Calculated properties

Crystal & Symmetry & Theory & K$_{0}$ [GPa] \\
\hline
Mg5CoO6 & C2/m & r2SCAN+U & 171 \\
Ru$_{7}$B$_{3}$ & #186 & DFT (LDA) & 342 \\
YPd2Sn & Fm-3m & DFT (r2SCAN) & 118 \\
InRhTb & #189 & DFT (r2SCAN) & 107 \\
MgPTe$_{3}$ & #148 & DFT (r2SCAN) & 17 \\
C$_{8}$H$_{20}$N$_{6}$NiS$_{2}$ & #2 & r2SCAN+rVV10 & 16 \\